DFT results

CuLaS2 in #14, V_La, under the most favorable growth conditions for the defect
functional: r²SCAN with HSE06 band edges
remark: further charges may be stable
formation energy ΔE_f with the Fermi level at the center of the bandgap: 0.97 eV

TaAlPtO6 in #102, mobile electrons
functional: r²SCAN with spin–orbit coupling
maximum PF/τ at 300 K with a Seebeck coefficient of at least 100 μV/K in magnitude: 3.2 ×10¹⁰ W/(m K² s)

KNd(CO3)2 in Pmn21
functional: DFT-r2SCAN
m_h* along b: 1.8 m_0

NiSc3Si2 in #62
functional: DFT-r2SCAN
second-order elastic constant C11: 193 GPa
second-order elastic constant C12: 70.8 GPa
second-order elastic constant C13: 56.7 GPa
second-order elastic constant C22: 175 GPa
second-order elastic constant C23: 82.2 GPa
second-order elastic constant C33: 116 GPa

TaNi6Sn in P4/mmm
functional: DFT-r2SCAN
EFG tensor eigenvalue V_zz for Ta: 2.56 ×10²¹ V/m²
asymmetry parameter η of the Ta EFG tensor: 0.00
absolute value of eQV_zz/h at the tantalum nucleus: 196 MHz
highest Ta NQR frequency: 42.0 MHz
EFG tensor eigenvalue V_zz for Sn: 1.64 ×10²¹ V/m²
asymmetry parameter η of the Sn EFG tensor: 0.00

Mn2SSe2, 2D sheet, bilayer, parallel stacking, Se over S
functional: HSE12s
density of states N(E) averaged over approximately E_F ± 0.2 eV: 0.223 states/eV per atom
spin polarisation in the vicinity of the Fermi level: 100 %
highest spin magnetic moment among all atomic sites: 4.357 μB

TaWSi4 in P4/mmm, (111) surface
functional: DFT-r2SCAN
surface energy γ: 2.56 J m⁻²

Ga2RuLu in #11
functional: DFT-r2SCAN
absolute value of eQV_zz/h at the ruthenium nucleus: 51.6 MHz
highest Ru NQR frequency: 15.3 MHz
EFG tensor eigenvalue V_zz for Ga: 6.81 ×10²¹ V/m²
asymmetry parameter η of the Ga EFG tensor: 0.93
absolute value of eQV_zz/h at the gallium nucleus: 28.2 MHz
highest Ga NQR frequency: 16.0 MHz

Cr6CN3 in #1
functional: DFT-r2SCAN
magnetization M: 0.00 μ_B/atom

IrMg3Sr in #221
functional: DFT-r2SCAN
imaginary dielectric function ε_2 (interband only) at 3 eV: 12
imaginary dielectric function ε_2 (interband only) at 5 eV: 3.8

BeCu2GeS4 in #121
functional: DFT-r2SCAN
powder d_eff: 15.3 pm/V
d_max for E(2ω) ∥ E(ω): 20.9 pm/V
Miller δ: 0.048 pm/V

glassy 75.8ZrO2–20.5Ta2O5–3.7Nb2O5 (mol%)
functional: r²SCAN+rVV10
remark: a learned potential made the glass
ρ: 6.31 g/cc

C5H5NO3 in #2
functional: rVV10
remark: doubtful
hole effective mass (harmonic mean over directions): 4.888 m_0

MnAgOSe in #129
functional: DFT-r2SCAN
relative change in magnetic moment per unit volumetric strain, (dM/M)/(dV/V): 0.44
hydrostatic bulk modulus: 72.3 GPa

Be4CdS5 in I-4m2
functional: DFT-HSE06
calculated band gap E_g: 3.86 eV

In2GeS4 in #62, at 300 kelvin
functional: DFT-r2SCAN
κ_L: 2.2 W/(m K)
isotopically pure lattice thermal conductivity: 2.3 W/(m K)
lattice thermal conductivity at a grain size of 100 nm: 1.6 W/(m K)
thermal diffusivity α (lattice only): 1.3 mm²/s
ρc_v: 1.69 MJ/(m³ K)
anharmonic phonon line width in % of frequency (heat-capacity-weighted average): 2.4

andalusite (Al2SiO5), N_O, 4g site at (0.42, 0.64, 0)
functional: r²SCAN with HSE06 band edges
remark: further charges may be stable
full width at half maximum of the emission band at 300 K for electron capture at charge 0: 0.86 eV

Li4O3H3Br in #11, mobile electrons
functional: r²SCAN with spin–orbit coupling
S (600 K, doping 1e+18 cm⁻³): -507 μV/K
S (600 K, doping 1e+19 cm⁻³): -311 μV/K
S (600 K, doping 1e+20 cm⁻³): -134 μV/K

ZrAg2CaF8 in #82
functional: DFT-r2SCAN
E_hull: 36 meV per atom
E_coh per atom: 4.84 eV atom⁻¹
mass density: 4.93 g/cc

LiLaInNbN4 in I-4
functional: DFT-r2SCAN
modulus of elasticity in shear: 37 GPa
tensile modulus: 97 GPa

TaInZn2N4 in #31, mobile electrons
functional: HSE06 with spin–orbit coupling
S (600 K, doping 1e+18 cm⁻³): -504 μV/K
S (600 K, doping 1e+19 cm⁻³): -308 μV/K
S (600 K, doping 1e+20 cm⁻³): -131 μV/K

Ru2NaRb2FrO8 in #164
functional: DFT-r2SCAN
magnetization M: 0.00 μ_B/atom

V6Cu11O26 in #2
functional: Meep, on r²SCAN+U with the gap of HSE06
extinction ratio of the wire-grid polariser at a wavelength of 193 nm: 39.1 dB
wire-grid polarizer transmittance at 193 nm: 25 %

BiPd2Te in #57
functional: DFT-r2SCAN
avg. Bader charge (Pd): -0.27 e
avg. Bader charge (Bi): 0.48 e
avg. Bader charge (Te): 0.06 e

SnAg2BaAs in #107
functional: r²SCAN+rVV10
resistivity–mean free path product along the worst axis: 29.0 ×10⁻¹⁶ Ω m²

C1b SnPtMn
functional: PBE0
magnetization M: 1.47 μ_B/atom
measured: saturation moment per atom = 1.17 μB (C1b)

CaAl2O4 in P21/m, (010) surface
functional: DFT-r2SCAN
surface electron affinity (semilocal DFT): -0.08 eV
surface semilocal IP: 5.62 eV

NiPtCo3Fe5 in #99, under uniaxial strain of -0.5% in the [110] direction
functional: DFT-PBEsol
volume: 11.4 Å³ per atom

SrCuF6 in R-3m
functional: DFT-r2SCAN
shortest Cu–F distance: 1.82 Å
shortest Sr–F distance: 2.63 Å

MoNi7 in Fm-3m
functional: LDA (VWN)
density of states N(E) averaged over approximately E_F ± 0.2 eV: 1.347 states/eV per atom
highest spin magnetic moment among all atomic sites: 0.001 μB

In2Ca3 in #15
functional: DFT-r2SCAN
Fermi-level DOS projected onto Ca 3d orbitals (per eV per Ca atom): 0.39
Fermi-level DOS projected onto In 5s orbitals (per eV per In atom): 0.032
Fermi-level DOS projected onto In 5p orbitals (per eV per In atom): 0.73

LuNi2B2C (lutetium nickel borocarbide) in #139
functional: HSEsol
bulk modulus K: 212 GPa